Fe₂O(BO₃) warwickite in P2₁/c, no. 14 | r2SCAN+U | Pugh ratio (K/G) 2.70 | longitudinal acoustic velocity 7.23 km/s | vt 3.60 km/s | average elastic wave velocity vm 4.04 km/s | Debye temperature TD 558 K | κph,min 1.7 W/(m K)